Calculated properties

| formula | symmetry | system | method | calculated band gap [eV] |
|---|---|---|---|---|
| hexagonal Pd6Si2P | P-6, no. 174 | - | BEEF-vdW | 0.00 |
| monoclinic Ba2AuI5 | C2/m, no. 12 | - | HSE06 | 4.07 |
| Li2CuAs | P63/mmc | on the lattice of Li2CuP | optB88-vdW | 0.00 |
| C15 SrPd2 | - | - | r2SCAN | 0.00 |
| cubic ordered Cs0.5Rb0.5Cl | Fm-3m, no. 225 | - | HSE06 | 6.60 |
| hexagonal lithium iron(III) oxide | P-6m2, no. 187 | - | r2SCAN+U | 1.92 |
| orthorhombic Ba2ZnSe3 | Pnma, no. 62 | - | DD-RSH-CAM with spin-orbit coupling | 2.97 |
| rhombohedral KNbO3 | R3m | at 2 GPa | r2SCAN+rVV10 | 2.53 |